Calculated properties

lanthanum tungsten nitride (La2WN4) (Fddd), holes
functional: r2SCAN + spin-orbit coupling
peak thermoelectric power factor per relaxation time at 300 K: 20 ×10¹⁰ W/(m K² s)
peak thermoelectric power factor per relaxation time at 600 K: 37 ×10¹⁰ W/(m K² s)
peak thermoelectric power factor per relaxation time at 900 K: 43 ×10¹⁰ W/(m K² s)

Bi2MgSnO6 (R3), holes
functional: HSE06 + spin-orbit coupling
Seebeck coefficient at 900 K and a carrier concentration of 1e+18 cm⁻³: 836 uV/K
Seebeck coefficient at 900 K and a carrier concentration of 1e+19 cm⁻³: 638 uV/K
Seebeck coefficient at 900 K and a carrier concentration of 1e+20 cm⁻³: 439 uV/K
Seebeck coefficient at 900 K and a carrier concentration of 1e+21 cm⁻³: 242 uV/K

Pu2BrCl4 (R-3m)
functional: r2SCAN+U
minimum Pu–Br interatomic distance: 2.91 angstrom
minimum Pu–Cl interatomic distance: 2.91 angstrom

Cd3Mg2TeS4 (I-4m2), holes
functional: r2SCAN + spin-orbit coupling
peak thermoelectric power factor per relaxation time at 300 K: 28 ×10¹⁰ W/(m K² s)
peak thermoelectric power factor per relaxation time at 600 K: 48 ×10¹⁰ W/(m K² s)
peak thermoelectric power factor per relaxation time at 900 K: 59 ×10¹⁰ W/(m K² s)